We ran DFT-r2SCAN on Sr₃Sc₂IrO₉ in P3̄m1 and found that its nearest neighbours (Ir–O) is 1.92 Å, its nearest neighbours (Sc–O) is 2.00 Å and its nearest neighbours (Sr–O) is 2.75 Å.